We ran r2SCAN+U on CaMn$_2$O$_4$ [Fddd, No. 70] and found that its cell volume (Z = 8) is 661.4 Å³.